We ran DFT-r2SCAN on Pd5PtSb2 (space group Pbam, no. 55) and found that its states at Fermi level with spin-orbit coupling is 0.79 per eV per atom.
We ran DFT-r2SCAN on MnHfN2 (space group I4_1/amd, no. 141) and found that its states at Fermi level with spin-orbit coupling is 0.16 per eV per atom and its cohesive energy with spin-orbit coupling is 6.03 eV/atom.
We ran DFT-r2SCAN on PtSb (space group P2_1/m, no. 11) and found that its states at Fermi level with spin-orbit coupling is 0.42 per eV per atom.
We ran DFT-r2SCAN on Sr2Ag4In3Sn (space group P-4m2, no. 115) and found that its states at Fermi level with spin-orbit coupling is 0.44 per eV per atom.
We ran DFT-r2SCAN on Ba3Fe2PtO9 (space group C2/m, no. 12) and found that its states at Fermi level with spin-orbit coupling is 0.32 per eV per atom.
We ran DFT-r2SCAN on ScHfZnGa (space group F-43m, no. 216) and found that its states at Fermi level with spin-orbit coupling is 0.42 per eV per atom.
We ran r²SCAN+rVV10 on CuScSn2Se5 (space group Cmc2_1, no. 36) and found that its states at Fermi level with spin-orbit coupling is 0.51 per eV per atom.
When YHf2Fe9 (space group R-3m, no. 166) is calculated with DFT-r2SCAN, the states at Fermi level with spin-orbit coupling is 0.44 per eV per atom and the cohesive energy with spin-orbit coupling is 4.93 eV/atom.
When ScPtCuZn (space group F-43m, no. 216) is calculated with DFT-r2SCAN, the states at Fermi level with spin-orbit coupling is 0.47 per eV per atom and the cohesive energy with spin-orbit coupling is 4.28 eV/atom.
We ran DFT-r2SCAN on BaAu2Al2 (space group I4/mmm, no. 139) and found that its states at Fermi level with spin-orbit coupling is 0.56 per eV per atom.
We ran r²SCAN+rVV10 on YbTc2O8 (space group P-3m1, no. 164) and found that its states at Fermi level with spin-orbit coupling is 0.54 per eV per atom.
When Rh4Sn5 (space group Fmmm) is calculated with DFT-r2SCAN, the states at Fermi level with spin-orbit coupling is 0.34 per eV per atom.
When LaNb6Sn6 (space group P6/mmm) is calculated with DFT-r2SCAN, the states at Fermi level with spin-orbit coupling is 0.26 per eV per atom.
When ordered Hf0.5Zr1.5Ag (space group P4mm, no. 99) is calculated with DFT-r2SCAN, the states at Fermi level with spin-orbit coupling is 0.47 per eV per atom.
We ran DFT-r2SCAN on Ca2CoPt4Ge3 (space group P-4m2, no. 115) and found that its states at Fermi level with spin-orbit coupling is 0.56 per eV per atom.
We ran DFT-r2SCAN on CrNi5Ir6 (space group C2/m, no. 12) and found that its states at Fermi level with spin-orbit coupling is 1.07 per eV per atom and its cohesive energy with spin-orbit coupling is 5.40 eV/atom.
When Mg4Pd2CuAu (space group R-3m) is calculated with DFT-r2SCAN, the states at Fermi level with spin-orbit coupling is 0.34 per eV per atom.
When Sr6PtCu (space group P-31c, no. 163) is calculated with DFT-r2SCAN, the states at Fermi level with spin-orbit coupling is 0.56 per eV per atom.
When BiVS2 (space group P-1) is calculated with DFT-r2SCAN, the states at Fermi level with spin-orbit coupling is 0.27 per eV per atom.
We ran DFT-r2SCAN on YbFeNiGe2 (space group I-4m2, no. 119) and found that its states at Fermi level with spin-orbit coupling is 1.62 per eV per atom.
We ran DFT-r2SCAN on Au6In (space group R-3) and found that its states at Fermi level with spin-orbit coupling is 0.32 per eV per atom.
When LiThPdGe2 (space group I-4m2, no. 119) is calculated with DFT-r2SCAN, the states at Fermi level with spin-orbit coupling is 0.25 per eV per atom.
When Y5NiSb2 (space group Pnma, no. 62) is calculated with r²SCAN+rVV10, the states at Fermi level with spin-orbit coupling is 0.54 per eV per atom.
When BaMg2Zn2Sn2 (space group R-3m, no. 166) is calculated with DFT-r2SCAN, the states at Fermi level with spin-orbit coupling is 0.21 per eV per atom.
We ran DFT-r2SCAN on Zr5CoSn3 (space group P6_3/mcm, no. 193) and found that its states at Fermi level with spin-orbit coupling is 0.72 per eV per atom.
We ran r²SCAN+rVV10 on Au2PuCl6 (space group C2/c, no. 15) and found that its states at Fermi level with spin-orbit coupling is 0.50 per eV per atom.
When Hf3Ir2Au3 (space group P-62m, no. 189) is calculated with DFT-r2SCAN, the states at Fermi level with spin-orbit coupling is 0.48 per eV per atom.
When CrPdAu2 (space group Fm-3m, no. 225) is calculated with DFT-r2SCAN, the states at Fermi level with spin-orbit coupling is 0.44 per eV per atom.
When BaAu3Sn4 (space group P4/mmm, no. 123) is calculated with DFT-r2SCAN, the states at Fermi level with spin-orbit coupling is 0.34 per eV per atom.
When Ir2PtZn6 (space group P6/mmm) is calculated with DFT-r2SCAN, the states at Fermi level with spin-orbit coupling is 0.30 per eV per atom and the cohesive energy with spin-orbit coupling is 3.25 eV/atom.
We ran r²SCAN+U on SrMnSbO6 (space group P312, no. 149) and found that its states at Fermi level with spin-orbit coupling is 0.51 per eV per atom.
When Ta3Mo (space group Immm, no. 71) is calculated with DFT-r2SCAN, the states at Fermi level with spin-orbit coupling is 0.89 per eV per atom.